Simulation summary

In0.375Al0.25Ga0.375As0.1875Sb0.8125/Al0.25Ga0.75Sb on InAs(001) by HSE06+SOC => electron barrier from the first layer into the second 0.253 eV, hole barrier from the first layer into the second -0.014 eV, theoretical first layer's gap 0.659 eV, theoretical second layer's gap 0.898 eV
kononovite (NaMg(SO4)F) by r2SCAN => nearest neighbours (S–O) 1.48 Å, nearest neighbours (Mg–F) 1.89 Å, nearest neighbours (Na–F) 2.15 Å